r2SCAN run on tetragonal Sr-Au-In-Al compound Sr₂Au₄In₂Al in I4/mmm finished: (ρλ)_max (worst transport axis) = 15.1 ×10⁻¹⁶ Ω m²
r2SCAN+SOC run on tetragonal CuMgO₂ (copper magnesium oxide) in I4₁/amd finished: mL(Cu) with spins along the c direction = 0.076 μB, mL(O) with spins along the c direction = -0.003 μB, μ_orb of Cu (spins ∥ a) = 0.025 μB, μ_orb of O (spins ∥ a) = -0.001 μB